Computed values

Crystal, Symmetry, Method, Result
As3 Na1 Zn4, "P4/mmm, No. 123", DFT (r2SCAN), unit-cell volume (8 atoms) 165.7 Å³
Ge4 S2 Se1 Te1, "Cm, No. 8", PET-OMAD-S (machine-learned potential), unit-cell volume 353.7 Å³; number of atoms in the cell 16